DFT results

formula  symmetry  system  theory  remark  average electron effective mass [m₀]
Cs4FeO3  P-1  -  r²SCAN+U+rVV10  -  0.50
Rb3Er(PO4)2  P-3m1  -  r²SCAN  -  0.47
monoclinic cesium thulium yttrium telluride Cs3TmY2Te6  C2/m  -  r²SCAN+rVV10  -  0.46
orthorhombic B3La2Na3O9  Amm2  -  r²SCAN  -  0.61
rhombohedral LuPo2Tl  R-3m  -  HSE06  -  0.36
alpha-Ga4GeO8  C2/m  -  r²SCAN  -  0.29
cubic Ba2GeO6Zr  Fm-3m  -  r²SCAN  -  0.46
rhombohedral BrCuO2Sr2  R-3m  -  r²SCAN  -  1.00
tetragonal indium(III) phosphate  I41/amd  -  N12  -  0.39
rhombohedral rubidium silver magnesium chloride Rb2Ag2MgCl6  R-3m  -  r²SCAN+rVV10  -  0.39
monoclinic AgCl2F4FrSn  C2  -  HSE06  -  0.58
monoclinic cesium sodium zinc bromide CsNaZnBr4  P21/m  -  r²SCAN+rVV10  -  0.38
CaP4  P21/c  -  GGA-PBEsol  doubtful: the gap is so narrow that the bands may be inverted  0.73
orthorhombic CGa4O4  Cmc21  on the lattice of Al4CO4  TPSS  -  0.30
triclinic C8H17NSSi  P-1  -  r²SCAN+rVV10  -  3.30
tetragonal copper scandium aluminum telluride CuSc4AlTe8  P-42m  -  r²SCAN+rVV10+SOC  -  0.65
cubic lead aluminum niobium oxide Pb2AlNbO6  Fm-3m  -  mBJ  -  1.59
triclinic C11H16Cl2N2OPdS  P-1  -  r²SCAN+rVV10  -  18.00
cubic lead scandium bismuth oxide Pb2ScBiO6  Fm-3m  -  vdW-DF-cx  -  0.42
trigonal Al4AsGa2P5  P3m1  -  r²SCAN  -  0.35
orthorhombic indium gallium aluminum antimonide InGa2AlSb4  Aem2  -  GGA-PBEsol  doubtful: the gap is so narrow that the bands may be inverted  0.02
rhombohedral cesium potassium bismuth fluoride CsK2BiF6  R3  -  r²SCAN+D3(BJ)-ATM  -  1.56
Y2BiSbS6  Pm  -  r²SCAN+SOC  -  0.90
monoclinic C14H18BrF2NO3  P21  -  r²SCAN+rVV10  -  7.30